Computed values

Co6(P3O10)(P2O7)2 (P2_1/m, #11)
functional: r2SCAN+U
n(Co 3d) per atom summed over filled states: 7.1
E_F-referenced center of mass of the occupied Co 3d partial DOS: -2.94 eV
n(P 3p) per atom summed over filled states: 1.1
E_F-referenced center of mass of the occupied P 3p partial DOS: -6.29 eV
n(O 2p) per atom summed over filled states: 5.1
E_F-referenced center of mass of the occupied O 2p partial DOS: -3.87 eV

rock-salt MgSe (Fm-3m, #225)
functional: HSE06+D3
volume per atom: 19.4 A^3/atom

Y8BSe4S3 (R-3m)
functional: DFT (r2SCAN)
free-carrier plasma frequency: 2.76 eV
rms electron group velocity at E_F: 4.72 ×10⁵ m/s
electrical resistivity times electron MFP: 33.7 ×10⁻¹⁶ Ω m²
minimum plasma frequency: 2.29 eV
largest principal plasma frequency: 2.96 eV
ρλ product along the best axis: 30.0 ×10⁻¹⁶ Ω m²

LaPd4In6 (I-42m, #121)
functional: DFT (r2SCAN)
CIE 1976 lightness: 81
CIE a*: 2
yellowness (b*): 1
CIE 1976 a,b chroma: 3

Au3P11 (Cm, #8), holes
functional: r2SCAN with spin–orbit coupling
remark: The undoped crystal's own electrons and holes change the coefficient by 10 μV/K or more up to 10¹⁸ per cm³ at 900 K, and the second set's often at heavier doping and lower temperature too. Those values hang on the gap, and on giving electrons and holes the same relaxation time. r2SCAN usually makes a gap too narrow. HSE06 gives these bands a gap of 1.06 eV
thermopower at 600 K for a doping level of 1e+18 cm⁻³: 442 μV/K
thermopower at 600 K for a doping level of 1e+19 cm⁻³: 253 μV/K
thermopower at 600 K for a doping level of 1e+20 cm⁻³: 96 μV/K

Ca4AuZn3 (Pmm2, #25)
functional: DFT (r2SCAN)
elastic constant C44: 16.4 GPa
elastic constant C55: 19.2 GPa
elastic constant C66: 24.3 GPa

ZnHfO3 (R-3, #148), lattice fixed to that of ZnTiO3
functional: r2SCANh
calculated lowest direct band-gap energy E_dir: 5.905 eV

MnN2Br2 (C2/m, #12)
functional: hybrid DFT (HSE06)
calculated VBM–CBM gap: 4.67 eV

LiHF2 (R-3m, #166)
functional: DFT (r2SCAN)
rms displacement of Li along c at 298 K: 0.143 angstrom
u_rms of Li perpendicular to c at 298 K: 0.133 angstrom
rms displacement of H along c at 298 K: 0.155 angstrom
u_rms of H perpendicular to c at 298 K: 0.153 angstrom
rms displacement of F along c at 298 K: 0.116 angstrom
u_rms of F perpendicular to c at 298 K: 0.131 angstrom

KBa3BiO6 (R-3c)
functional: DFT (r2SCAN)
closest Bi–O contact distance: 2.15 angstrom
closest K–O contact distance: 2.66 angstrom
closest Ba–O contact distance: 2.75 angstrom

Gd5As2O10I (C2/m)
functional: r2SCAN shifted to the HSE06 gap
absorption threshold for vertical transitions at α = 1 μm⁻¹: 4.10 eV
calculated absorption onset energy minus bandgap: 0.05 eV
absorption threshold for vertical transitions at α = 10 μm⁻¹: 4.30 eV
linear absorption coefficient (direct transitions, 589 nm): 0.00 per μm
maximum theoretical PV efficiency for a 0.5-micrometer-thick absorber (direct absorption only): 0.0 %

CaB12Cl12 (C2/c, #15)
functional: r2SCAN+rVV10
zz component of the Ca electric-field-gradient tensor in its principal axis system: 2.87 ×10²¹ V/m²
EFG asymmetry parameter η at the Ca site: 0.13
Ca NQCC (absolute value): 2.83 MHz
highest pure quadrupole resonance frequency of calcium: 0.606 MHz

Heusler ScCu2In (Fm-3m, #225), (001)-plane biaxial strain: +2%, cell clamped out of plane
functional: DFT (r2SCAN)
frequency of the lowest Γ-point optical mode (negative values denote imaginary frequencies): 101.8 cm-1

CaO2 (Pna21), -1% biaxial strain in the (001) plane
functional: BLYP
volume per atom: 13.2 A^3/atom

Ta2W4Mo (R-3m, #166), +0.8% strain applied along the [0001] axis
functional: DFT (r2SCAN)
length of lattice vector a: 4.495 angstrom
c lattice constant: 19.69 angstrom
density: 17.25 g cm⁻³
average nearest-neighbor distance: 2.732 angstrom
minimum first-shell coordination distance d_min of Mo: 2.755 angstrom
distance from molybdenum to the furthest atom in its first coordination sphere: 2.781 angstrom

HfSiP (P4/nmm, #129)
functional: DFT (r2SCAN)
density of states at the Fermi level with spin-orbit coupling: 0.29 per eV per atom
cohesive energy including spin-orbit coupling: 5.50 eV atom⁻¹

Ni3RuSi2 (Pmc21)
functional: r2SCAN with the coupling to phonons
Sommerfeld coefficient γ (r2SCAN, SOC-corrected where applicable): 6.34 mJ/(mol K²)

SrCaAg2 (Pmma)
functional: DFT (r2SCAN)
DOS at E_F: 0.62 per eV per atom

YWO4 (Cmmm, #65), -2% (001) biaxial strain
functional: DFT (r2SCAN)
frequency of the lowest Γ-point optical mode (negative values denote imaginary frequencies): -65.68 cm-1

ThTe3 (P2_1/m, #11), temperature: 300
functional: HSE06+D3
largest principal value of the lattice thermal conductivity tensor at 300 K (HSE06, phonon BTE): 3.18 W/m-K
directionally averaged lattice thermal conductivity κ_L of the isotopically pure crystal at 300 K from the HSE06 phonon BTE: 2.42 W/m-K
proportion of heat-carrying phonon scattering due to 4-phonon interactions at 300 K (Peierls-Boltzmann equation, HSE06 hybrid functional): 12.4 %
Λ at κ_cum/κ_L = 0.5 (HSE06 phonon BTE, 300 K): 24.8 nm
lattice thermal conductivity κ_a at 300 K (Boltzmann transport, HSE06 hybrid functional): 3.07 W/m-K
lattice thermal conductivity along the b axis at 300 K from the Boltzmann transport equation with HSE06: 3.18 W/m-K

Ba8As5F (I-4, #82), conduction electrons
functional: HSE06 with spin–orbit coupling
maximum PF/τ at 300 K: 3.1 ×10¹⁰ W/(m K² s)
maximum PF/τ at 600 K: 8.3 ×10¹⁰ W/(m K² s)
maximum PF/τ at 900 K: 15 ×10¹⁰ W/(m K² s)

ZnGeAsP (Cc), (010) surface, ending in ZnGeAsP over ZnGeAsP, from the bulk band edges
functional: hybrid DFT (HSE06)
surface EA: 3.79 eV

L10 NbIr
functional: DFT (r2SCAN)
pressure shift rate of the highest-frequency vibrational mode: 2.1 cm-1/GPa
−d ln ω_max/d ln V: 2.75
minimum mode Grüneisen parameter γ_min (ω ≥ 50 cm-1): 2.75
B: 274 GPa
experimental value: bulk modulus = 301 GPa (CuAu type)

Cd2Si2AsP3 (C2, #5), conduction electrons
functional: HSE06 with spin–orbit coupling
thermopower at 900 K for a doping level of 1e+18 cm⁻³: -559 μV/K
thermopower at 900 K for a doping level of 1e+19 cm⁻³: -365 μV/K
thermopower at 900 K for a doping level of 1e+20 cm⁻³: -201 μV/K
thermopower at 900 K for a doping level of 1e+21 cm⁻³: -95 μV/K